DFT results

Crystal; Space group; Case; Functional; Directionally averaged HSE06 κ_L at 300 K [W/(m K)]; Lattice thermal conductivity along the least conductive direction at 300 K (BTE, HSE06) [W/(m K)]; Highest-to-lowest directional ratio of lattice thermal conductivity κ_l at 300 K obtained by solving the BTE with HSE06; Mean relative phonon linewidth at 300 K (BTE, HSE06) [%]; Coherence fraction κ_C/κ_L at 300 K (HSE06, BTE) [%]
CuZn2GaS4; I-4; temperature: 300; Boltzmann equation in the hybrid HSE06; 14.56; 14.55; 1.00; 2.40; 1.00